DFT results

* Ag3PTe4 [Pmn21]: r²SCAN+rVV10 total magnetic moment per formula unit 0.00 μB
* IrVO4 [I41md]: r²SCAN+rVV10 total magnetic moment per formula unit 0.00 μB
* Ag3BiSe3 [P-31m]: r²SCAN+rVV10 total magnetic moment per formula unit 0.00 μB
* KLiNb2O4 [R-3m]: r2SCAN total magnetic moment per formula unit 0.00 μB
* GaAlSb2 [P-4m2]: r²SCAN+rVV10 total magnetic moment per formula unit 0.00 μB
* TiCo4Al3 [I4/mmm]: PBEsol (remark: other calculations of this phase find no net moment) total magnetic moment per formula unit 0.87 μB
* gasparite-(La) (lanthanum orthoarsenate): HSE06 total magnetic moment per formula unit 0.00 μB
* Cs2MnSnTe4 [Fddd]: HSE06 (remark: other calculations of this phase find no net moment) total magnetic moment per formula unit 5.00 μB